Calculated properties

| Compound | Symmetry | System | Functional | Remark | ΔE‡_diss from N2(g) (r²SCAN) [eV] |
|---|---|---|---|---|---|
| YPaC2 | R-3m | (10-14) surface | r2SCAN | on (10−14), next to C and Pa | 0.68 |